Computed values

orthorhombic RuMgN₂ (space group No. 33), (120) facet | r2SCAN | work function: 3.78 eV
tetragonal IrTi, (100) facet, top layer half a plane of Ir, then Ti | r2SCAN | work function: 4.32 eV
VK₂Br₆, slab cut parallel to the (111) plane, ≈12-Å-thick layer, indices in the ordered crystal's lattice basis | LDA | work function: 5.80 eV
CsCl-type BiTh, (110) facet | r2SCAN | work function: 3.58 eV
AuCu2Zn (space group Pmmm), (110) surface, 8.7 Å film | PBEsol | work function: 4.96 eV
monoclinic Pt₂SrAs₂ (space group No. 14), (001) facet, 13.3 Å thick film | mBEEF | work function: 4.07 eV
GdCu4In (space group F-43m), (111) surface, ending in 3 Cu over In | r2SCAN | work function: 4.25 eV
tetragonal MoW₂Ge₂Si₄ (space group No. 107), (110) facet, 6.9 Å thick film | HSE06 | work function: 4.30 eV
hexagonal cobalt(II) telluride (space group No. 194), (112̄2) facet | r2SCAN | work function: 4.69 eV
TiVO4 (space group Imm2), (010) surface, 3.8 Å film | PBEsol | work function: 4.64 eV
tetragonal In₂SbTe (space group No. 123), (210) facet | r2SCAN+rVV10 | work function: 4.44 eV
orthorhombic Au₂Pt₃Mg₃B (space group No. 26), (010) facet | r2SCAN | work function: 4.45 eV
Zr3Cu (space group P4/mmm), (001) surface, ending in Cu over Zr | r2SCAN | work function: 4.32 eV
tetragonal Al₄Ba (space group No. 139), (112) facet, top layer Al, then BaAl₂ | r2SCAN | work function: 3.55 eV
Zr2CoP (space group P21/m), (10-1) surface, ending in 2 Zr over CoP | r2SCAN | work function: 3.16 eV
Ti3Ir2In3 (space group P-62m), (10-10) surface, 19.0 Å film | PBEsol | work function: 4.22 eV
Sr6Al7O16 (space group I-43d), (110) surface, ending in O (out of SrO2) over half a plane of O and Sr2Al | r2SCAN | work function: 3.17 eV
tetragonal Fe₅Si₂B (space group No. 140), (100) facet, top layer Fe, then Si | r2SCAN | work function: 4.64 eV
tetragonal Ir₂ThSi₂ (space group No. 129), (100) facet, top layer Ir2ThSi2, then Ir2ThSi2 | r2SCAN | work function: 4.23 eV
monoclinic AlAu (space group No. 11), (001) facet, top layer Al, then Au | r2SCAN | work function: 4.36 eV
marcasite-type copper diselenide, (010) facet | r2SCAN | work function: 5.19 eV
MgLaCu2, (10-10) film, about 8 Å thick, with Au for the outermost Cu | HSE03 | work function: 3.33 eV
tetragonal Sn₆InNi₄ (space group No. 121), (100) facet, 10.1 Å thick film | BEEF-vdW | work function: 4.54 eV
monoclinic AlCu (space group No. 10), (201̄) facet | r2SCAN | work function: 4.33 eV